At the optB88-vdW level, Al1 Cu6 Ti5 (Immm, orthorhombic) shows a magnetic moment per atom of 0.33 μ_B/atom. According to r2SCAN, Al9 Gd2 Ir3 (Cmcm, orthorhombic) has a magnetic moment per atom of 0.00 μ_B/atom. At the HSE06 level, Co1 Fe4 Mn2 Ni5 (Pmm2, orthorhombic) (-1% uniaxial strain along [010]) shows a magnetic moment per atom of 2.01 μ_B/atom. At the r2SCAN+rVV10 level, ZrNb5InSb (Pmm2) shows a magnetic moment per atom of 0.00 μ_B/atom. According to HSEsol, L12 Mn₃Ir (Pm3̄m, cubic) has a magnetic moment per atom of 1.03 μ_B/atom. At the LDA level, Al1 Co1 Ir1 (F4̄3m, cubic) (spins parallel) shows a magnetic moment per atom of 0.68 μ_B/atom. According to r2SCAN+U, InUCl5 (C2/c) has a magnetic moment per atom of 0.00 μ_B/atom. At the r2SCAN+U level, H2 Li2 Mn1 O10 P2 V1 (P1̄, triclinic) shows a magnetic moment per atom of 0.00 μ_B/atom. At the r2SCAN level, Ge2 Sn1 Y5 (I4/mcm, tetragonal) shows a magnetic moment per atom of 0.11 μ_B/atom. According to HSE06, Cu1 Fe1 Mo2 O8 (C2/c, monoclinic) has a magnetic moment per atom of 0.00 μ_B/atom. At the r2SCAN level, Ba2 F1 Nb1 O9 P2 (P1, triclinic) shows a magnetic moment per atom of 0.00 μ_B/atom. At the r2SCAN level, KNaTaWO6 (P4/mmm) shows a magnetic moment per atom of 0.00 μ_B/atom. At the B3LYP level, tetragonal barium tungsten oxide shows a magnetic moment per atom of 0.00 μ_B/atom. According to r2SCAN, Nb4 S8 V1 (P6₃/mmc, hexagonal) has a magnetic moment per atom of 0.14 μ_B/atom. At the r2SCAN+rVV10 level, Hf1 Pb4 S6 (R3̄c, rhombohedral) shows a magnetic moment per atom of 0.00 μ_B/atom. According to PBE0, Cu2 Ni1 O4 Si1 (P2/m, monoclinic) (+1.6% uniaxial strain along [001], other dimensions held) has a magnetic moment per atom of 0.25 μ_B/atom.